Simulation summary

triclinic germanium(IV) oxide (space group P1, triclinic) by PW91 → cell volume (12 atoms) 233.2 Å³, volume per atom 19.44 Å³
cubic Bi1 Br6 Cs2 Tl1 (space group Fm-3m, cubic) by DFT (r2SCAN) → cell volume V (40 atoms) 1705 Å³, volume per atom 42.62 Å³
tetragonal Al8 Nb1 (space group I4/mmm, tetragonal) by MS2 → unit cell volume (18 atoms) 292.7 Å³
monoclinic S1 Se1 Sn1 (space group Cm, monoclinic) by PBE+D3(BJ) → conventional cell volume 434.2 Å³, number of atoms in the cell 18
GeSi2 (space group I41/amd) by DFT (LDA) → conventional cell volume 246.3 Å³, number of atoms in the cell 12
Tl2O (space group R-3m) by RPBE (remark: it relaxed far from the starting structure) → unit cell volume (hexagonal axes, 18 atoms) 638.5 Å³
CrAu4 (space group I4/m) by DFT-PBE → cell volume V 173.9 Å³, number of formula units Z 2
orthorhombic ordered Zr0.5Hf0.5Si (space group Pmmm, orthorhombic) by DFT-PBE → volume of the conventional unit cell 71.93 Å³, number of atoms in the cell 4
monoclinic diantimony trisulfide (space group C2/m, monoclinic) by PBE+D3(BJ) → unit cell volume (20 atoms) 476.5 Å³
hexagonal Bi2 Ga1 In1 S6 (space group P-6m2, hexagonal) by DFT-PBEsol → unit cell volume 243.3 Å³, number of formula units Z 1, volume per atom 24.33 Å³
CdI2-type TiCl2 (space group P-3m1) by vdW-DF2 (remark: it relaxed far from the starting structure) → conventional cell volume (3 atoms) 71.07 Å³, volume per atom 23.69 Å³
CuAl2SbSe2 (space group I-4m2) by DFT (r2SCAN) → cell volume 289.7 Å³, number of formula units Z 2, volume per atom 24.15 Å³